DFT results

r2SCAN + SOC run on Mo2SeS3 in P3m1, p-type carriers (remark: The undoped crystal's own electrons and holes change the coefficient by 10 μV/K or more up to 10¹⁹ per cm³ at 900 K, and the second set's often at heavier doping and lower temperature too. Those values hang on the gap, and on giving electrons and holes the same relaxation time. r2SCAN usually makes a gap too narrow. HSE06 gives these bands a gap of 1.16 eV) finished: highest power factor over relaxation time (300 K) = 3.6 ×10¹⁰ W/(m K² s), highest power factor over relaxation time (600 K) = 8.4 ×10¹⁰ W/(m K² s), highest power factor over relaxation time (900 K) = 19 ×10¹⁰ W/(m K² s)
r2SCAN+U run on MnIn2SnO6 in R3, at 600 K finished: frequency below which heat is carried in 100 nm grains (50%) = 74 cm-1, frequency below which heat is carried in 100 nm grains (90%) = 181 cm-1
r2SCAN meta-GGA run on MnIr2Ga4 in R-3m finished: magnetic moment = 0.5 μB/atom
r2SCAN meta-GGA run on La6AlSi2 in Immm finished: interband ε2 (0.5 eV) = 63, interband ε2 (0.75 eV) = 45, interband ε2 (1 eV) = 38, interband ε2 (1.25 eV) = 36, interband ε2 (1.5 eV) = 27, interband ε2 (2 eV) = 21
r2SCAN meta-GGA run on MnAu5 in P-62m, at 3 GPa finished: lowest optical phonon at the zone centre (negative if imaginary) = 52.60 cm⁻¹
r2SCAN+rVV10 run on Cs5Nb2S4Cl9 in Immm finished: elastic constant (C11) = 33.1 GPa, elastic constant (C12) = 9.1 GPa, elastic constant (C13) = 8.7 GPa, elastic constant (C22) = 30.1 GPa, elastic constant (C23) = 17.4 GPa, elastic constant (C33) = 34.8 GPa
r2SCAN+rVV10 run on Ba2PaBr8 in C2/m finished: site moments (Pa) = 0.97 μB
GGA-PBEsol run on Ni5CuP in P4/mmm finished: formation energy = -0.2 eV/atom
GGA-PBEsol run on V5MnRu4 in P4/mmm (remark: without LO-TO splitting) finished: highest zone-center phonon = 297 cm-1
r2SCAN meta-GGA run on VPd14Pt in P4/mmm finished: sizes of spin moments (with spin-orbit coupling, V) = 1.67 μB, sizes of spin moments (with spin-orbit coupling, Pd) = 0.21 μB, sizes of spin moments (with spin-orbit coupling, Pt) = 0.21 μB, net spin moment (with spin-orbit coupling) = 1.09 μB per formula unit
r2SCAN+D4+SOC run on Sb3GaP4 in P3m1 finished: volume = 30 Å³/atom
r2SCAN meta-GGA run on MgMoO4 in Cmcm, at 300 K finished: frequency below which heat is carried (50%) = 83 cm-1, frequency below which heat is carried (90%) = 242 cm-1
r2SCAN meta-GGA run on CaPd2In in Fm-3m finished: volume = 19 Å³/atom
GGA-PBEsol run on GaAl2As2Bi in I-4m2 finished: shear modulus (Hill average) = 32.61 GPa, Young's modulus (Hill average) = 82.64 GPa, elastic constant C11 = 111.1 GPa, elastic constant C12 = 22.27 GPa, elastic constant C13 = 43.79 GPa
r2SCAN meta-GGA run on AgAuZn5 in P4/mmm finished: colour CIELAB (L*) = 92, colour CIELAB (a*) = -1, colour CIELAB (b*) = 3, colour CIELAB (C*) = 3
r2SCAN meta-GGA run on ScMgZr4 in P21/m finished: mean Bader basin volume (Sc) = 14.3 Å³, mean Bader basin volume (Mg) = 9.6 Å³, mean Bader basin volume (Zr) = 29.0 Å³
r2SCAN meta-GGA run on RuB in P-6m2 finished: plasma energy (a) = 6.8 eV, plasma energy (c) = 3.8 eV
r2SCAN+rVV10 with HSE06 band edges run on Pm-3m TmMg(110) on Cmcm AgCuS(110) (remark: this method failed a lab check: a barrier's change between two metals on one substrate; 4f levels left out) finished: electron barrier = 0.27 eV, hole barrier = 0.86 eV
r2SCAN meta-GGA run on K3LiBe2H8 in P-3m1 finished: quadrupole coupling size (Be) = 0.294 MHz, highest NQR line (Be) = 0.147 MHz
r2SCAN+rVV10 run on marcasite-type RuTe2 finished: formation energy = -0.4 eV/atom [measured: RuTe2 (pyrite type, Pa-3): formation enthalpy -179 kJ/mol (298 K)]
r2SCAN+rVV10 with HSE06 band edges run on Sr3BiN(110) [Pm-3m] on a ZnTe(110) [F-43m] substrate finished: valence offset (film less substrate) = 1.73 eV, conduction offset (film less substrate) = 0.418 eV
r2SCAN shifted to the HSE06 gap run on Tl2SrV2O7 in R32 finished: refractive index at long wavelengths = 2.06, electronic permittivity = 4.25, refractive index at 589 nm = 2.14, birefringence at long wavelengths = 0.167, birefringence at 589 nm = 0.191, Abbe number = 18
r2SCAN+rVV10 run on (10-2) HfSe3 surface in P21/m finished: surface energy = 0.4 J/m2
r2SCAN meta-GGA run on Ir4InB4 in P42/n finished: states at the Fermi level = 0.19 per eV per atom